Formula & Symmetry & Case & Method & Remark & Result \\
\hline
Ba$_2$ScTaO$_6$ & P4/mmm, tetragonal & -3.6% biaxial (001) strain at constant perpendicular cell length & GGA-PBEsol & doubtful & harmonic mean of the directional hole effective masses 1.577 m₀ \\
GaBP$_2$ & P$\bar{4}$m2, tetragonal & - & GGA-PBEsol & doubtful: the gap is so narrow that the bands may be inverted & harmonic mean of the directional hole effective masses 0.238 m₀ \\
B$_6$N$_5$P & R32, rhombohedral & at p = 1 GPa & rev-vdW-DF2 & - & harmonic mean of the directional hole effective masses 0.457 m₀ \\
rock salt barium telluride & - & +2% biaxial (110) strain at constant perpendicular cell length & WC & - & harmonic mean of the directional hole effective masses 0.381 m₀ \\
B-Ta2O5 & C2/c & - & GGA-PBEsol & - & harmonic mean of the directional hole effective masses 3.870 m₀ \\
NaNCO & R3m, rhombohedral & +2% biaxial (0001) strain at constant perpendicular cell length & r²SCAN & - & harmonic mean of the directional hole effective masses 2.458 m₀; E$_{strain}$ 1.372 meV per atom; ⟨σ$_∥$⟩ (tension positive) 1.020 GPa \\
zinc blende boron phosphide & - & (001) in-plane biaxial strain of -1.2% & GFN1-xTB (tight binding) & - & harmonic mean of the directional hole effective masses 0.239 m₀; E$_{strain}$ 3.729 meV per atom; ⟨σ$_∥$⟩ (tension positive) -4.250 GPa \\
cubic calcium fluoride & - & (001) in-plane biaxial strain of -1.5% & GGA-PBE & - & harmonic mean of the directional hole effective masses 1.975 m₀; E$_{strain}$ 3.533 meV per atom; ⟨σ$_∥$⟩ (tension positive) -2.728 GPa \\